First-principles data

- monoclinic HgTi2Br4 [C2/m]: BEEF-vdW volume of the conventional unit cell (14 atoms) 452.5 Å³, volume per atom 32.32 Å³